{"compound": "low cristobalite (SiO2)", "method": "DFT (PBEsol)", "unit-cell volume (12 atoms) [Å³]": 179.5}